{"compound": "tetragonal Ti2CN", "space_group": "P4/mmm, tetragonal", "method": "anisotropic Eliashberg theory in r²SCAN", "r2SCAN superconducting critical temperature from the anisotropic Eliashberg equations with any spin–orbit coupling (SOC) correction applied [K]": 3.6}
{"compound": "tetragonal NdAg2Si2", "space_group": "I4/mmm, tetragonal", "method": "anisotropic Eliashberg theory in r²SCAN", "r2SCAN superconducting critical temperature from the anisotropic Eliashberg equations with any spin–orbit coupling (SOC) correction applied [K]": 0.0}
{"compound": "tetragonal Mo5Si3", "space_group": "I4/mcm", "system": "spin-orbit: if heavy", "method": "anisotropic Eliashberg theory in r²SCAN", "r2SCAN superconducting critical temperature from the anisotropic Eliashberg equations with any spin–orbit coupling (SOC) correction applied [K]": 1.5}
{"compound": "monoclinic Ni2PdSi4", "space_group": "C2/m, monoclinic", "system": "spin-orbit: if heavy", "method": "anisotropic Eliashberg theory in r²SCAN", "r2SCAN superconducting critical temperature from the anisotropic Eliashberg equations with any spin–orbit coupling (SOC) correction applied [K]": 0.0}